First-principles data

tetragonal Al4Nb2Zr [I4/mmm, no. 139] was studied in r2SCAN, where its colour CIELAB (L*) equals 77, its colour CIELAB (a*) equals -2, its colour CIELAB (b*) equals -1 and its colour CIELAB (C*) equals 2.
Pd6AuGe [P4/mmm] was studied in r2SCAN, where its colour CIELAB (L*) equals 81, its colour CIELAB (a*) equals 1, its colour CIELAB (b*) equals 3 and its colour CIELAB (C*) equals 3.
tetragonal Ir2ScSi2 [P4/nmm, no. 129] was studied in r2SCAN, where its colour CIELAB (L*) equals 75, its colour CIELAB (a*) equals 1, its colour CIELAB (b*) equals 3 and its colour CIELAB (C*) equals 4.
Within r2SCAN, hexagonal PtPdMg4Si2 [P-6m2, no. 187] is found to have a colour CIELAB (L*) of 76, a colour CIELAB (a*) of 1, a colour CIELAB (b*) of 2 and a colour CIELAB (C*) of 2.